First-principles data

Q: What does PBE+D3(BJ) give for BiSb2Se3 (P3m1)?
A: The unit cell volume is 331.5 Å³, the number of atoms in the cell is 12 and the volume per atom is 27.63 Å³.

Task: estimate the optB88-vdW result for high-temperature clinoenstatite (MgSiO3) (C2/c).
Answer: unit cell volume (Z = 8) 440.6 Å³ and volume per atom 11.01 Å³

Task: estimate the DFT (r2SCAN) result for LaEr2S3F3 (P4/nmm, #129).
Answer: unit cell volume (18 atoms) 302.4 Å³

Task: estimate the RPBE result for Al6As5P (P31m).
Answer: volume of the conventional unit cell 284.5 Å³ and number of atoms in the cell 12

Q: What does PET-MAD-S 1.6 (machine-learned potential) give for zinc-blende lead(II) selenide?
A: The unit-cell volume is 318.3 Å³ and the number of atoms in the cell is 8.

Q: What does MS-PBEl give for β-niobium subcarbide?
A: The unit cell volume (Z = 3) is 125.6 Å³ and the volume per atom is 13.96 Å³.

Q: What does DFT-PBE give for Sn3Si (P3m1)?
A: The cell volume is 128.7 Å³ and the number of atoms in the cell is 4.

Q: What does DFT (r2SCAN) give for Sc3Hf6Ti3AsTe23 (P3, #143)?
A: The conventional cell volume is 1099 Å³ and the number of atoms in the cell is 36.